Na3VOS3 (No. 36) by r2SCAN meta-GGA -> switching energy barrier ΔE (upper limit) 471 meV/atom, upper bound on the ideal switching field 199 MV/cm, energy of the nonpolar reference structure relative to the polar phase 471 meV/atom